Simulation summary

[HSE06+SOC] Ge/Al0.625Ga0.375As0.6875P0.3125 heterostructure, strained to Ge (110) (remark: this method failed a lab check: barrier for electrons): conduction band offset Ec(second layer) − Ec(first layer) = 0.163 eV
[HSE06+SOC] In0.8125Al0.1875As0.5Sb0.5/In0.4375Al0.5625As0.125Sb0.875 heterostructure, strained to In0.125Al0.875Sb (110): conduction band offset Ec(second layer) − Ec(first layer) = 0.745 eV, valence band offset Ev(first layer) − Ev(second layer) = -0.081 eV, calculated band gap of the first layer = 0.427 eV, calculated band gap of the second layer = 1.090 eV
[HSE06+SOC] ZnxCd1−xSe (x = 0.375)/Cd0.5625Mg0.4375S0.3125Se0.6875 heterostructure, strained to Zn0.625Cd0.375Se (001): conduction band offset Ec(second layer) − Ec(first layer) = 0.277 eV, valence band offset Ev(first layer) − Ev(second layer) = 0.456 eV, calculated band gap of the first layer = 1.60 eV, calculated band gap of the second layer = 2.34 eV
[HSE06+SOC] In0.0625Al0.1875Ga0.75As/In0.4375Al0.5Ga0.0625As on In0.375Al0.625As(001): conduction band offset Ec(second layer) − Ec(first layer) = 0.129 eV, valence band offset Ev(first layer) − Ev(second layer) = 0.263 eV, calculated band gap of the first layer = 1.08 eV, calculated band gap of the second layer = 1.47 eV